| formula | space group | system | theory | remark | result | measured |
|---|---|---|---|---|---|---|
| cubic aluminum arsenide | - | aluminum vacancy complexed with tellurium replacing arsenic (V_Al–Te_As) | hybrid DFT (HSE06) | - | E(0/+1) - E_VBM 0.31 eV; E_CBM - E(0/+1) 1.78 eV; E(−1/0) - E_VBM 0.74 eV; E_CBM - E(−1/0) 1.35 eV; E(−2/−1) - E_VBM 1.07 eV; E_CBM - E(−2/−1) 1.02 eV | - |
| Ag2MoO4(111) deposited on SrGa2Te4(110), fit 2 | - | - | r²SCAN+rVV10 with HSE06 band edges | - | band offset VBM(Ag2MoO4) − VBM(SrGa2Te4) -0.757 eV; band offset CBM(Ag2MoO4) − CBM(SrGa2Te4) 1.89 eV | - |
| monoclinic Sc3SiCP2N | Pm, #6 | - | MACE-MPA-0 (machine-learned potential) | - | formation energy -0.93 eV atom⁻¹ | - |
| triclinic MoP4O12 | P-1, #2 | - | r²SCAN+U | - | shear modulus μ 30.9 GPa; modulus of elasticity 71.1 GPa; lateral contraction ratio ν 0.15; crystal density 3.10 g/cc; bulk modulus B 30.3 GPa; Ranganathan–Ostoja-Starzewski anisotropy index 2.7 | MoP4O12 (phase not stated): density 3.28 g/cm³ (powder, 273 K) |
| tetragonal HfGeS | P4/nmm, #129 | - | DFT (r2SCAN) | - | maximum phonon energy 40 meV | - |
| Cd2Al3GaSe8 | C2 | - | DFT-PBEsol | - | average electron effective mass 0.17 m₀ | - |
| MgPb3Ga4O10 | P1 | - | DFT-PBEsol | doubtful | average electron effective mass 0.96 m₀ | - |
| rhombohedral CsCeCo2Br8 | R-3, #148 | - | hybrid DFT (HSE06) | - | calculated lowest direct bandgap 3.64 eV | - |
| orthorhombic KGd(CO3)F2 | Fddd, #70 | - | DFT (r2SCAN) | - | Curie–Weiss temperature 0.070 K | - |
| cubic Bi3Al5O12 | Ia-3d, #230 | interstitial hydrogen (H_i), in the growth that favours it most | r²SCAN with HSE06 band edges | - | formation energy E_f of the defect with charge +1 for a Fermi level at the top of the valence band -1.09 eV; formation energy E_f of the defect with charge -1 for a Fermi level at the top of the valence band 4.66 eV | - |
| TiRuAl | Amm2 | +3% uniaxial strain along [001] | PET-OMAD-S (machine-learned potential) | - | elastic strain energy 7.830 meV per atom; uniaxial normal stress (compression negative) 5.539 GPa | - |
| trigonal Zr3Fe8Ga | P3m1, #156 | - | DFT (r2SCAN) | - | bulk modulus K 137 GPa | - |
| monoclinic Na2MoS4 | P21/m, #11 | - | r²SCAN+rVV10 | - | energy above hull (E_hull) 61 meV per atom; cohesive energy Ec 3.88 eV atom⁻¹; crystal density 2.70 g/cc | - |
| monoclinic In3SbS4 | P21/m, #11 | - | DFT (r2SCAN) | - | formation energy -0.64 eV atom⁻¹ | - |
| orthorhombic SrIn2Se4 | Fddd, #70 | antisite selenium on the indium sublattice (Se_In), site 32h at 0.09 0.0 0.95 | r²SCAN+rVV10 with HSE06 band edges | further charges may be stable | E(+1/+3) - E_VBM 0.11 eV; E_CBM - E(+1/+3) 2.44 eV; E(0/+1) - E_VBM 1.01 eV; E_CBM - E(0/+1) 1.54 eV; E(−1/0) - E_VBM 1.15 eV; E_CBM - E(−1/0) 1.40 eV | - |
| MnSe | P4/nmm | - | r²SCAN+rVV10 | - | band gap pressure coefficient -159 meV/GPa; calculated volume deformation potential of the band gap aV 3.11 eV; calculated derivative of the smallest direct gap with respect to ln V 3.55 eV; logarithmic volume derivative of the magnetic moment 0.06; bulk modulus B 19.5 GPa | - |
| monoclinic Na2ScCrO4 | P2/m, #10 | neutral oxygen vacancy (V_O) (6-fold site), 32-atom cell, from the pure elements | DFT (LDA) | doubtful: it includes the strain energy of another functional's geometry | defect formation energy 6.54 eV | - |
| monoclinic Gd2TiO5 | P21/c, #14 | - | DFT (r2SCAN) | - | number of 2p electrons per oxygen atom in filled states 4.9; occupied O 2p band center relative to the valence band maximum -1.72 eV | - |
| orthorhombic Sr6In2Ga | Fmmm, #69 | - | DFT (r2SCAN) | - | shear modulus μ 13.8 GPa; modulus of elasticity 33.8 GPa; lateral contraction ratio ν 0.22; crystal density 3.83 g/cc; bulk modulus B 20.1 GPa; Ranganathan–Ostoja-Starzewski anisotropy index 0.31 | - |
| monoclinic Ca2Nd2Mn2O9 | P21/c, #14 | - | hybrid DFT (HSE06) | - | crystal density 5.80 g/cc; energy above the convex hull of competing phases 19 meV per atom | - |
| tetragonal lanthanum oxychloride | - | neutral lanthanum vacancy (V_La), La-rich | DFT (r2SCAN) | - | formation energy without structural relaxation 15.16 eV; net moment change 1 μ_B | - |
| Cu2ZnSiTeS3 | Cm | - | hybrid DFT (HSE06) | - | calculated lowest direct bandgap 1.93 eV | - |
| 1T-Gd2CCl2 | P-3m1, #164 | - | r²SCAN+rVV10 and HSE06 | - | highest infrared-active longitudinal optical mode frequency 540 cm⁻¹ | - |
| cubic AuSbAs | P213, #198 | - | DFT (r2SCAN) | - | number of 5d electrons per gold atom in filled states 9.5; occupied Au 5d band center relative to the Fermi level -5.48 eV; number of 5s electrons per antimony atom in filled states 1.8; occupied Sb 5s band center relative to the Fermi level -9.38 eV; number of 5p electrons per antimony atom in filled states 3.2; occupied Sb 5p band center relative to the Fermi level -3.59 eV | - |
| perovskite-type EuRh3B | - | - | DFT (r2SCAN) | - | mean Bader basin volume V_Bader of Eu 15.8 Å³; mean Bader basin volume V_Bader of Rh 17.4 Å³; mean Bader basin volume V_Bader of B 6.9 Å³ | - |
| orthorhombic Mg2GeO4 (magnesium orthogermanate) | Cmc21, #36 | gap: HSE06, wavelength: 420, thickness: 500 | r²SCAN with independent particles and HSE06's gap, at 420 nm | - | sub-direct-gap refractive index n(420 nm) 1.818; double refraction at 420 nm (if that is longer than the direct-gap wavelength) 0.023 | - |
| monoclinic Nb4MnRu5 | C2/m, #12 | - | DFT (r2SCAN) | - | Fermi-level DOS projected onto Nb 4d orbitals (per eV per Nb atom) 0.55; Fermi-level DOS projected onto Mn 3d orbitals (per eV per Mn atom) 1.29; Fermi-level DOS projected onto Ru 4d orbitals (per eV per Ru atom) 0.55 | - |
| orthorhombic BiNS2Cl6 | Immm, #71 | - | HSE06+D3 | doubtful | direction-averaged hole mass mh (harmonic mean) 1.565 m₀ | - |
| orthorhombic CaPdGa2 | Cmcm, #63 | - | DFT (r2SCAN) | - | CIELAB lightness 77; CIE 1976 a* coordinate 5; CIELAB b* (+ yellow, − blue) -2; colour coordinate C* (CIELAB) 6 | - |
| 1L-phosphorene supported on Cr(110) | - | - | r²SCAN+rVV10 | the sheet didn't stay whole | rigid work of separation 5.938 J/m2; interfacial spacing 1.702 Å; work function Φ of the contact 4.997 eV; vacuum level change (sheet-covered minus bare surface) -0.717 eV | - |
| Ta(110)/ThRh3(100) interface, fit 2 | - | - | r²SCAN+rVV10 | - | work of separation 5.96 J/m2; minimum distance across the interface d_min 2.45 Å; V_CPD 0.249 eV | - |
| monoclinic C14H18Cl4MoN2 | C2/m, #12 | - | r²SCAN+rVV10 | - | hole effective mass along a direction 20° from [101] 2.6 m₀; mh* (∥ b) 13 m₀; hole effective mass along a direction 23° from [10−1] 18 m₀ | - |